Q: What does rVV10 give for TiSn (P63/mmc)?
A: The unit cell volume is 91.59 Å³ and the number of atoms in the cell is 4.

Task: estimate the r²SCAN result for CrFe$_{11}$La (Imm2).
Answer: unit cell volume (26 atoms) 358.8 Å³

Q: What does r²SCAN+rVV10 give for BaOTe$_{2}$V$_{2}$ (P4/mmm)?
A: The unit cell volume (6 atoms) is 136.3 Å³ and the volume per atom is 22.71 Å³.

Q: What does GGA-PBEsol give for Al$_{2}$Ga$_{3}$InN$_{6}$ (P3m1)?
A: The unit cell volume (Z = 1) is 140.5 Å³.

Task: estimate the GGA-PBEsol result for Nb2HfO6 (P42/mnm).
Answer: unit cell volume (18 atoms) 214.6 Å³

Task: estimate the GGA-PBE result for cesium hexafluorotitanate(IV) (Cs$_{2}$TiF$_{6}$) (P-3m1).
Answer: unit cell volume (9 atoms) 178.6 Å³

Task: estimate the rev-vdW-DF2 result for C$_{2}$HgN$_{2}$O$_{2}$ (Cmce).
Answer: unit cell volume (Z = 4) 432.8 Å³

Task: estimate the GGA-PBEsol result for GeSi3 (Imm2).
Answer: unit cell volume 331.9 Å³ and number of atoms in the cell 16

Q: What does rVV10 give for HfO$_{4}$Sn (C2/m)?
A: The unit cell volume is 167.8 Å³ and the number of formula units Z is 2.

Q: What does r²SCAN+D3(BJ) give for Hf$_{3}$S$_{6}$Se$_{4}$Zr$_{2}$ (P3m1)?
A: The unit cell volume (15 atoms) is 354.5 Å³.

Task: estimate the PET-MAD-S 1.6+D3(BJ) (machine-learned potential) result for MoS$_{3}$SeW (Pmc2$_{1}$).
Answer: unit cell volume 222.7 Å³ and number of atoms in the cell 12

Task: estimate the mBEEF result for PrTeCl (P4/nmm).
Answer: unit cell volume 169.7 Å³ and number of formula units Z 2